Calculated properties

DFT-PBEsol predicts that CdAlSbSe (R3m) has a lowest zone-centre optic mode frequency (negative when imaginary) of 41.27 cm⁻¹, an isotropically averaged linear thermal expansion coefficient (TEC) at 300 K of 5.569 10⁻⁶/K, a macroscopic Grüneisen parameter at 300 K of 0.640, a heat capacity Cp at 300 K of 93.80 J/(mol K) and an absolute entropy at 298.15 K of 151.20 J/(mol K).

DFT-r2SCAN predicts that La9In3C2 (P-3m1, #164) has a hull distance of 0.0 meV/atom, a cohesive energy of 4.61 eV per atom, a density of states at the Fermi level of 0.53 per eV per atom, a γ_band of 17.5 mJ/(mol K²) and a density ρ of 6.38 g/cm³.

DFT-r2SCAN gives Pd3CrS4 (P-43m, #215) a hull distance of 226 meV/atom, a cohesive energy of 3.85 eV per atom, a density of states at the Fermi level of 0.65 per eV per atom, a γ_band of 12.24 mJ/(mol K²) and a density ρ of 4.73 g/cm³.

PBEsol+DMFT predicts that Ti6C2O (P4_2/mnm, #136) has an electronic specific heat coefficient of 12.726 mJ/(mol K²).

DFT-r2SCAN predicts that InAlO3 (R-3, #148) has a CV at 50 K of 8.5 J/(mol K), a CV at 100 K of 28.0 J/(mol K), a CV at 200 K of 67.0 J/(mol K), a CV at 298 K of 90.0 J/(mol K), a CV at 600 K of 114.0 J/(mol K) and a CV at 1000 K of 120.5 J/(mol K).

DFT-r2SCAN gives Y6Cu2N (P2_1/c, #14) a hull distance of 20 meV/atom, a cohesive energy of 4.67 eV per atom, a density of states at the Fermi level of 0.88 per eV per atom, a γ_band of 18.72 mJ/(mol K²) and a density ρ of 5.24 g/cm³.

PBEsol+DMFT gives MoP2 (Cmc21) (-1.5% uniaxial strain along [100]) an electronic specific heat coefficient of 1.377 mJ/(mol K²).

DFT-r2SCAN gives SrCu2Ga2 (P4/nmm) a hull distance of 51 meV/atom, a cohesive energy of 3.36 eV per atom, a density of states at the Fermi level of 0.47 per eV per atom, a γ_band of 5.50 mJ/(mol K²) and a density ρ of 6.27 g/cm³.

DFT-r2SCAN gives Sr2Zn3 (Cmce, #64) a hull distance of 28 meV/atom, a cohesive energy of 1.80 eV per atom, a density of states at the Fermi level of 0.54 per eV per atom, a γ_band of 6.30 mJ/(mol K²) and a density ρ of 4.76 g/cm³.

r2SCAN+rVV10, harmonic predicts that dimorphite (As4S3) (Pnma, #62) has a highest phonon frequency from r2SCAN with van der Waals corrections of 375 cm⁻¹, a vibrational entropy at 298 K (dispersion-corrected r2SCAN) of 245.0 J/(mol K) and a frequency of the most unstable phonon mode in r2SCAN with van der Waals corrections (negative, or 0 if none is unstable) of 0 cm⁻¹.

PBEsol+DMFT predicts that Ti2ZrCo3 (P4/mmm, #123) (at the lattice parameters of Hf2ZrCo3) has an electronic specific heat coefficient of 39.732 mJ/(mol K²).

DFT-r2SCAN gives Nb5Pd2 (I4/mmm) a hull distance of 20 meV/atom, a cohesive energy of 5.96 eV per atom, a density of states at the Fermi level of 0.88 per eV per atom, a γ_band of 14.49 mJ/(mol K²) and a density ρ of 9.37 g/cm³.

r2SCAN+U predicts that KCr2TiO8 (C2/m, #12) has a hull distance of 61 meV/atom, a density of states at the Fermi level of 0.16 per eV per atom, a γ_band of 4.6 mJ/(mol K²) and a density ρ of 2.86 g/cm³.

DFT-r2SCAN gives La2RhPt (Amm2, #38) a hull distance of 7 meV/atom, a cohesive energy of 5.78 eV per atom, a density of states at the Fermi level of 0.51 per eV per atom, a γ_band of 4.76 mJ/(mol K²), a density ρ of 9.79 g/cm³ and a spin-orbit-corrected formation energy per atom of -1.014 eV per atom.

DFT-r2SCAN predicts that Pt8Cu2Ga (C2/m, #12) has a hull distance of 53 meV/atom, a cohesive energy of 5.31 eV per atom, a density of states at the Fermi level of 0.68 per eV per atom, a γ_band of 17.7 mJ/(mol K²), a density ρ of 18.21 g/cm³ and a spin-orbit-corrected formation energy per atom of -0.200 eV per atom.

DFT-r2SCAN predicts that BaPt2In9 (P6/mmm) has a hull distance of 99 meV/atom, a cohesive energy of 3.34 eV per atom, a density of states at the Fermi level of 0.40 per eV per atom, a γ_band of 11.4 mJ/(mol K²), a density ρ of 8.38 g/cm³ and a spin-orbit-corrected formation energy per atom of -0.413 eV per atom.